First-principles data

When KLiPbO2 (C2/m, No. 12) is calculated with r2SCAN+rVV10, the layer ionisation energy is 4.95 eV, the layer electron affinity is 1.81 eV, the layer thickness between outermost nuclei is 5.40 Å, the layer spacing in the crystal is 7.46 Å and the shortest contact between layers is 3.96 Å.
When Pb2Ti3O8 (C2/m) is calculated with r2SCAN+rVV10, the layer ionisation energy is 5.69 eV, the layer electron affinity is 2.73 eV, the layer thickness between outermost nuclei is 4.57 Å, the layer spacing in the crystal is 5.75 Å and the shortest contact between layers is 2.75 Å.